Computed values

When rutile SnO2 (space group P42/mnm) is calculated with GGA-PBE, the unit-cell volume is 76.98 Å³ and the number of atoms in the cell is 6.